Within r2SCAN+rVV10, a Bi₃ScSe₆(100) slab [P2₁/m] (top layer BiSe, then Se) is found to have a surface energy of 0.41 J/m2.
an AsSSc₂(0001) slab [R3̄m] (top layer a half layer of S, then Sc) was studied in r2SCAN, where its surface energy equals 1.31 J/m2.
Within r2SCAN, the (221) surface of Pt4ZnGa4Si3 [P-43m] is found to have a surface energy of 1.13 J/m2.
a Cr₃N₂(011̄5) slab [R3̄c] was studied in r2SCAN, where its surface energy equals 1.82 J/m2.